Computed values

| crystal | symmetry | functional | remark | result |
|---|---|---|---|---|
| CrSn₂ | P6₄22 | PBE | not the ground state | unit-cell volume (Z = 3) 195.2 Å³; volume per atom 21.69 Å³ |
| Ti₂NbAl₅ | Pmm2 | r2SCAN+rVV10 | - | cell volume (8 atoms) 126.9 Å³ |
| MgTi₂Pt₉ | P4/mmm | SevenNet-l3i5 (machine-learned potential) | - | cell volume (Z = 1) 186.3 Å³ |
| A15 V3Pd | Pm-3n | rev-vdW-DF2 | - | volume of the conventional unit cell 109.2 Å³; number of atoms in the cell 8 |